Calculated properties

According to hybrid DFT (HSE06), EuH₆IrTl (F-43m) has a calculated Eg of 2.1 eV. At the hybrid DFT (HSE06) level, B₂O₆PbPu (R-3) shows a calculated Eg of 2.6 eV. According to HSE12s, Si2CGe (Pmc21) (-1.5% biaxial strain in the (100) plane) has a calculated Eg of 0.0 eV. At the HISS level, Hf₃InMn₂ (Cmmm) shows a calculated Eg of 0.0 eV. At the hybrid DFT (HSE06) level, MgCr4S8 (R3m) shows a calculated Eg of 0.0 eV. At the TASK level, SSe₂TeW₂ (Cm) shows a calculated Eg of 0.7 eV. According to DFT (r2SCAN), CrAl3 (I4/mmm) has a calculated Eg of 0.0 eV. According to DFT (r2SCAN), Sc2PtSi2 (C2/m) has a calculated Eg of 0.0 eV.